Calculated properties

With HSE06+D3(BJ), we obtain for PtSnTe$_{3}$S [No. 156] a unit cell volume (6 atoms) of 144.4 Å³.
With r2SCAN+U+rVV10, we obtain for NiZrF$_{7}$ [No. 14] a unit cell volume (36 atoms) of 428.0 Å³ and a volume per atom of 11.89 Å³.
With r²SCAN, we obtain for Hf3Ti2Ga3 [P63/mcm] a unit cell volume of 289.9 Å³, a number of formula units Z of 2 and a volume per atom of 18.12 Å³.
With PET-OMat-S (machine-learned potential), we obtain for rocksalt LiCl [No. 225] a unit cell volume (8 atoms) of 136.0 Å³ and a volume per atom of 17.00 Å³.
Calculations on K$_{5}$(CN$_{2}$)$_{3}$ [No. 229] with r²SCAN yield a unit cell volume (28 atoms) of 504.0 Å³.
Calculations on TiAs$_{2}$ [No. 140] with r²SCAN yield a unit cell volume (Z = 4) of 208.7 Å³.
Calculations on ZrP2O6F2 [P-3m1] with SevenNet-l3i5+D3(BJ) (machine-learned potential) yield a unit cell volume (11 atoms) of 157.4 Å³.
Calculations on Ti$_{3}$Mo$_{3}$CN$_{5}$ [No. 156] with PBEsol yield a unit cell volume of 116.0 Å³, a number of atoms in the cell of 12 and a volume per atom of 9.665 Å³.
Calculations on Pt$_{2}$NiAgCo$_{8}$ [No. 10] with PET-OMat-S (machine-learned potential) yield a unit cell volume of 148.2 Å³ and a number of formula units Z of 1.
With PET-MAD-S 1.6 (machine-learned potential), we obtain for Li$_{2}$GeN$_{2}$ [No. 139] a unit cell volume (10 atoms) of 146.4 Å³.
With EAM (force field), we obtain for FeCo3Ni2 [P2/m] a unit cell volume (Z = 1) of 66.68 Å³.
With PET-OMat-S (machine-learned potential), we obtain for MoTiN2 [C2] a unit cell volume (24 atoms) of 237.0 Å³.
Calculations on SnCdSeTe [P4mm] with rVV10 yield a unit cell volume (Z = 1) of 117.9 Å³.
With PET-OMAD-S (machine-learned potential), we obtain for NbAs [No. 109] a unit cell volume of 137.7 Å³, a number of formula units Z of 4 and a volume per atom of 17.21 Å³.
With MACE-MPA-0 (machine-learned potential), we obtain for CuInGaO$_{4}$ [No. 74] a unit cell volume of 335.2 Å³, a number of atoms in the cell of 28 and a volume per atom of 11.97 Å³.
With r²SCAN, we obtain for Sr$_{2}$Pd$_{6}$BP [No. 166] a unit cell volume (hexagonal axes) of 538.5 Å³ and a number of formula units Z of 3.